Computed values

r²SCAN+rVV10 predicts that cubic Cs2KCmI6 in Fm-3m has a local magnetic moment on Cm of 6.80 Bohr magnetons.